Calculated properties

r²SCAN run on orthorhombic Ca4Pd3Zn [Pmm2] finished: resistivity times mean free path along worst axis = 28.0 ×10⁻¹⁶ Ω m²
r²SCAN run on orthorhombic Y3AgC [Pnma] finished: mean Bader basin volume (Y) = 18.9 Å³, mean Bader basin volume (Ag) = 38.9 Å³, mean Bader basin volume (C) = 21.1 Å³
r²SCAN run on orthorhombic SmRhZn [Pnma] finished: interband ε2 (3 eV) = 16, interband ε2 (5 eV) = 5.4
r²SCAN run on hexagonal Zr6CoZn2 [P-62m] finished: electrons per atom (filled shells, Zr 4d) = 3.2, band centre from the Fermi level (filled shells, Zr 4d) = -1.52 eV, electrons per atom (filled shells, Co 3d) = 7.9, band centre from the Fermi level (filled shells, Co 3d) = -2.17 eV, electrons per atom (filled shells, Zn 3d) = 9.9, band centre from the Fermi level (filled shells, Zn 3d) = -7.01 eV
r²SCAN run on AgAu5Al [P4/mmm], (111) surface finished: surface energy = 0.94 J/m²
PBE+D3 run on NaBH4 [P42/nmc] (remark: in the model cell's axes, which needn't be the real crystal's) finished: elastic constant C11 = 46.7 GPa, elastic constant C12 = 9.7 GPa, elastic constant C13 = 11.7 GPa, elastic constant C33 = 50.9 GPa, elastic constant C44 = 9.9 GPa, elastic constant C66 = 11.1 GPa
r²SCAN run on NiCu3Zn4 [P4/mmm] finished: colour CIELAB (L*) = 83, colour CIELAB (a*) = 11, colour CIELAB (b*) = 11, colour CIELAB (C*) = 16
r²SCAN run on cubic Si3As4 [P-43m] (remark: without LO-TO splitting) finished: top optical phonon = 432 cm⁻¹
r²SCAN+U run on tetragonal La2MoO5 [P4/m] finished: calculated least direct gap = 1.03 eV
r²SCAN run on tetragonal ZrTi4Zn [P4/mmm] finished: net moment = 0.00 μB per atom
r²SCAN run on orthorhombic Cu2O3 [Cmmm] (remark: without LO-TO splitting) finished: top optical phonon = 702 cm⁻¹
r²SCAN run on monoclinic Na2TiO3 [C2/c] finished: highest polar longitudinal frequency = 859 cm-1